Simulation summary

When Cmcm Pd3S(001) on Fdd2 Au2O3(110) is calculated with r²SCAN+rVV10 (remark: this method failed a lab check: work of separation), the work of separation W<sub>sep</sub> is 2.26 J/m^2.

When C<sub>12</sub>H<sub>10</sub>O<sub>2</sub> in P-1 is calculated with r²SCAN+rVV10, the C24 is 0.6 GPa, the C25 is 2.8 GPa, the C26 is -0.9 GPa, the C34 is 5.4 GPa, the C35 is 0.2 GPa and the C36 is -0.5 GPa.

We ran phonons alone in r²SCAN, at 300 K on DyScRhAg in F-43m and found that its mean free path of conduction electrons at 300 K with the r2SCAN meta-GGA is 6.8 nm.

When TiFe6Ge in P4/mmm is calculated with DFT-r2SCAN, the C11 is 247 GPa, the C12 is 40.9 GPa, the C13 is 144 GPa, the C33 is 208 GPa, the C44 is 95.5 GPa and the C66 is 31.3 GPa.

We ran DFT-PBEsol on NbOsAs in F-43m and found that its lowest ω<sub>opt</sub>(Γ) (< 0 if imaginary) is 199.8 cm^-1, its direction-averaged lattice contribution to the thermal conductivity at 300 K is 29.84 W m⁻¹ K⁻¹ and its orientation-averaged phonon thermal conductivity at 300 K for isotopically pure material is 30.21 W m⁻¹ K⁻¹.

When AgBiIn4Se8 in R3m is calculated with r²SCAN+rVV10, the optical reflectivity R at 450 nm is 34 %, the optical reflectivity R at 550 nm is 32 %, the optical reflectivity R at 633 nm is 32 % and the optical reflectivity R at 650 nm is 32 %.

We ran DFT-r2SCAN on Fe2Pd in Fd-3m and found that its modulus of elasticity in shear is 85.9 GPa, its Young's modulus (Y) is 221 GPa, its Poisson's ratio σ is 0.29, its calculated density is 9.25 g cm⁻³, its bulk modulus B is 173 GPa and its universal anisotropy is 0.49.

When KLiHfCl<sub>6</sub> in P-31c is calculated with r²SCAN+rVV10 (remark: without LO-TO splitting), the ω<sub>max</sub>(Γ) is 352 cm^-1.

We ran DFT-r2SCAN on ordered LaSn<sub>0.5</sub>Si<sub>0.5</sub> in Amm2 and found that its modulus of elasticity in shear is 35.0 GPa, its Young's modulus (Y) is 88.2 GPa, its Poisson's ratio σ is 0.26, its calculated density is 6.07 g cm⁻³, its bulk modulus B is 60.1 GPa and its universal anisotropy is 0.68.

We ran HSE06 with spin–orbit coupling on holes in the valence band of InAlS<sub>3</sub> in Cmc2<sub>1</sub> and found that its thermoelectric power at 300 K and a carrier density of 1e+18 cm⁻³ is 660 uV/K, its thermoelectric power at 300 K and a carrier density of 1e+19 cm⁻³ is 462 uV/K, its thermoelectric power at 300 K and a carrier density of 1e+20 cm⁻³ is 268 uV/K and its thermoelectric power at 300 K and a carrier density of 1e+21 cm⁻³ is 94 uV/K.

We ran r²SCAN with spin–orbit coupling on Ca2CdAs2 in Cmc21 and found that its σ<sub>a</sub>/τ (undoped, 900 K) is 0.0019 ×10¹⁸ per Ω m s, its intrinsic b-axis conductivity per unit relaxation time (σ<sub>b</sub>/τ) at T = 900 K is 0.00084 ×10¹⁸ per Ω m s and its c-axis electrical conductivity per relaxation time σ/τ of the undoped material at 900 K is 0.00080 ×10¹⁸ per Ω m s.

When Y<sub>2</sub>RuIr<sub>3</sub>Si<sub>4</sub> in P-4m2 is calculated with DFT-r2SCAN, the modulus of elasticity in shear is 58.5 GPa, the Young's modulus (Y) is 159 GPa, the Poisson's ratio σ is 0.36, the calculated density is 9.69 g cm⁻³, the bulk modulus B is 188 GPa and the universal anisotropy is 0.03.

When Sr<sub>2</sub>Zn(OH)<sub>6</sub> in P2<sub>1</sub>/c is calculated with DFT-r2SCAN, the energy above hull (E<sub>hull</sub>) is 0.0 meV atom⁻¹, the cohesive energy E<sub>c</sub> is 4.16 eV/atom and the calculated density is 3.98 g cm⁻³.

We ran DFT-r2SCAN on CeGdZn<sub>2</sub>As<sub>2</sub>O<sub>2</sub> in P4mm and found that its cell volume per atom is 18.1 Å3/atom.

When Fe2PdB2 in P4/mbm is calculated with SevenNet-0 (machine-learned potential) (remark: doubtful: it relaxed to a cell whose proportions differ from the given one's by over 8%), the c<sub>44</sub> is 76.54 GPa, the VRH Poisson's ratio is 0.395, the isotropic aggregate V<sub>P</sub> is 5.594 km/s, the polycrystalline shear wave velocity is 2.332 km/s and the Debye temperature derived from elastic moduli is 365.6 K.

When C40 TiSi<sub>2</sub> is calculated with DFT-r2SCAN, the mean linear expansion coefficient α at 1000 K is 11.1 ppm/°C and the mean linear expansion coefficient α at 1300 K is 11.2 ppm/°C.